With TASK, we obtain for CuHg2InS4 (No. 121) an excess of the minimum direct energy gap over E_g (DFT, TASK functional) of 0.00 eV.

With TASK, we obtain for TiSn4O10 (No. 136) an excess of the minimum direct energy gap over E_g (DFT, TASK functional) of 0.00 eV.

With TASK, we obtain for chalcopyrite CuInS2 (I-42d) an excess of the minimum direct energy gap over E_g (DFT, TASK functional) of 0.00 eV.

With TASK, we obtain for stibnite (Sb2S3) an excess of the minimum direct energy gap over E_g (DFT, TASK functional) of 0.13 eV.